According to DFT (r2SCAN), rankinite (tricalcium disilicate) has an electron polaron level below the CBM of 2.19 eV and an E_ST (electron) of 0.07 eV.
According to DFT (r2SCAN), CaTiTeO₆ (P312) has an electron polaron level below the CBM of 1.20 eV, an E_ST (electron) of 0.23 eV and an electron self-trapping energy at a metal or metalloid site of 0.23 eV.